DFT results

vdW-DF-cx gives Al$_5$GaN$_5$P in P3m1, No. 156 (biaxially strained by +3% in the (0001) plane) an electronic density of states near the Fermi level (within about 0.4 eV) of 0.045 states/eV per atom.

r2SCAN+U predicts that Pt$_3$CoO$_6$ in Cmmm, No. 65 has an average on-site force constant of Co of 113 N/m, an average on-site force constant of Pt of 596 N/m and an average on-site force constant of O of 290 N/m.

r2SCAN + spin-orbit coupling gives CuLuCaSe$_2$S in Cmcm, No. 63 a spin-orbit splitting energy Δ$_0$ of the valence band of 0.11 eV, a spin-splitting energy ΔE (VB) of 0.00 meV, a valence-band spin-splitting constant of 0.00 eV Å, a SOC-induced conduction-band spin splitting of 0.00 meV and a conduction-band spin-splitting coefficient α of 0.00 eV Å.

r²SCAN gives YRuRh2B in P4/mmm a DOS at the Fermi level of 0.53 per eV per atom.

r2SCAN+rVV10 gives tetragonal LaCuOSe(101) on top of orthorhombic BaCu$_2$Se$_2$(001) a work of interfacial separation of 1.46 J m⁻², a shortest interatomic distance across the interface of 2.03 Å and an interfacial dipole shift of -0.713 eV.

r²SCAN gives PdCaAs$_2$ in Cmcm, No. 63 a bulk modulus of 79 GPa.

r²SCAN gives BaMgIn3 in I-4m2 a lowest Γ-point phonon frequency excluding acoustic modes (imaginary reported as negative) of 48.69 1/cm.

r2SCAN+rVV10 predicts that P63/mmc Ru(0001) on I4/mcm W5Si3(101) has a work of interfacial separation of 5.33 J m⁻², a shortest interatomic distance across the interface of 2.42 Å and a contact potential of 0.30 eV.

r²SCAN predicts that In$_2$ZnPd$_2$ in Immm, No. 71 (remark: metallic, and in good metals electrons carry most of the heat) has a B/G of 3.23, a longitudinal speed of sound of 4.07 km s⁻¹, a S-wave velocity V$_S$ of 1.90 km s⁻¹, an average elastic wave velocity v$_m$ of 2.14 km s⁻¹, a Θ$_D$ of 243 K and a minimum lattice thermal conductivity κ$_{min}$ of 0.64 W m⁻¹ K⁻¹.

r2SCAN+U shifted to the HSE06 gap gives TiCrLaO$_6$ in P$\bar{3}$1c, No. 163 a calculated excess of the optical onset over the energy gap of 0.04 eV, an E$_{onset}$ (direct absorption, α = 10/μm) of 2.14 eV, a direct absorption coefficient at 589 nm of 7.6 per μm and a η$_{max}$ of an ideal 0.5 μm thick solar cell (direct transitions only) of 21.6 %.

r²SCAN gives V$_3$Te$_4$ (2 0 $\bar{1}$) in C2/m, No. 12 a work function φ of 4.91 eV.

r²SCAN predicts that In$_6$Ni$_4$Sr in I$\bar{4}$2m, No. 121 has a size of the Ni NMR quadrupolar coupling C$_Q$ of 8.84 MHz and a highest pure quadrupole resonance frequency of nickel of 4.57 MHz.

r²SCAN gives a random alloy of Ca$_{0.75}$Sr$_{0.25}$SnO$_3$ in Pnma, No. 62 an average Ca–O nearest-neighbor distance of 2.55 Å and an average Sr–O nearest-neighbor distance of 2.63 Å.

r²SCAN gives Ni2SeS in I-42d a net magnetic moment μ of 0.14 μ_B/atom.

r2SCAN with HSE06 band edges gives the Sb$_{\mathrm{Sn}}$ defect in Sn$_2$Zn$_2$As$_3$N in C2, No. 5 (reservoirs: phases into which the host would decompose) a formation energy ΔE$_f$ with the Fermi level at the center of the bandgap of 0.74 eV.

DD-RSH-CAM gives the Mg$_{\mathrm{Si}}$ defect in beta-SiC (remark: further charges may be stable) a ZPL position for electron capture by a center of charge 0 of 1.38 eV, a Franck–Condon shift for electron capture at charge 0 of 0.35 eV, an average phonon energy for electron capture in charge state 0 of 61 meV, a lower bound on the Huang–Rhys factor S for electron capture in charge state 0 of 5.8, a classical electron capture barrier for charge state 0 of 0.76 eV and an emission peak energy for radiative electron capture in charge state 0 of 1.03 eV.

r²SCAN gives Ag$_6$TeO$_8$ in R$\bar{3}$, No. 148 a calculated smallest valence-to-conduction band separation at the same k-point of 0.14 eV and a calculated SOC-corrected band gap of 0.10 eV.

r2SCAN+U+rVV10 predicts that WOCl$_2$ in C2/m, No. 12 has a volume per atom of 19.8 Å3/atom.

r²SCAN gives the (10-11) surface of Sr3(AsO4)2 in R-3m (ending in half a plane of Sr over Sr and O, from the bulk band edges) a VBM depth below vacuum of 5.25 eV.

r²SCAN gives Al$_2$Pt$_4$Pd$_3$ in C2/m, No. 12 a calculated SOC-corrected band gap of 0.00 eV.

r²SCAN predicts that B on Si's site next to interstitial Mn in diamond cubic Si in Fd-3m (remark: at or just beyond a band edge in HSE06) has a charge-state transition level (0/-1) referenced to the VBM of 0.76 eV.

r²SCAN gives MgPd5 in R32 a formation energy per atom of -0.31 eV per atom.

PBEsol predicts that Sn$_2$Ca$_2$AsP in P4mm, No. 99 has a formation energy per atom of -0.76 eV per atom.

r2SCAN with HSE06 band edges gives the Ta$_{\mathrm{Zn}}$ defect in trirutile Ta$_2$ZnO$_6$ (optimal growth conditions for forming the defect) a formation energy ΔE$_f$ with the Fermi level at the center of the bandgap of -3.09 eV.